[PBE] ScLuAl2O6 in P-3m1: volume of the conventional unit cell (10 atoms) = 110.2 Å³
[BEEF-vdW] TiHf₃C₂N₂ in P4mm, tetragonal: volume of the conventional unit cell = 93.63 Å³, number of atoms in the cell = 8, volume per atom = 11.70 Å³